{"compound": "negatively charged NV center in cubic SiC strained by (+2%, −2%, 0%)", "method": "VASP (PBE)", "fine-structure parameter D [MHz]": 1682, "transverse anisotropy parameter E [MHz]": 86.5}
{"compound": "negatively charged NV center in diamond at a strain of (−2%, +2%, +2%)", "method": "Our DFT code (PBE, 216 sites)", "fine-structure parameter D [MHz]": 2303, "transverse anisotropy parameter E [MHz]": 10.9, "¹³C dipolar hyperfine coupling b at C1 [MHz]": 26.0}